Calculated properties

Calculations on HfCo3C4 [P6_3/m] with GGA-PBE yield a magnetic moment per formula unit of 0.00 μB.
Calculations on yttrium(III) phosphate [F-43m] with r2SCAN meta-GGA yield a magnetic moment per formula unit of 0.00 μB.